## ZnGa$_{2}$Se$_{2}$S$_{2}$ (C2, no. 5)
HSE06 results
computed band gap: 2.85 eV

## HfTi$_{7}$N$_{8}$O$_{4}$ (Imm2, no. 44), in the HfZr$_{7}$N$_{8}$O$_{4}$ lattice
DD-PBE0 results
computed band gap: 1.93 eV

## Sr$_{3}$SSe$_{2}$ (P$\bar{3}$m1, no. 164), under 0.5 GPa
M05 results
computed band gap: 4.31 eV

## InSbSe2Te (P3m1)
HSE06+D3(BJ) results
computed band gap: 0.22 eV

## Ra$_{3}$Sn$_{2}$O$_{5}$S$_{2}$ (I4/mmm, no. 139)
HSE06 results
computed band gap: 1.22 eV

## rock-salt CdO
r2SCAN0 results
computed band gap: 2.02 eV
measured: optical gap 2.5 eV (direct)

## Lu$_{3}$PdNi$_{2}$ (P4/mmm, no. 123), +2% (100) biaxial strain, out-of-plane dimension fixed
HSE06 results
computed band gap: 0.00 eV

## Cd$_{3}$O$_{2}$F$_{2}$ (P2$_{1}$/c, no. 14)
r2SCAN results
computed band gap: 1.35 eV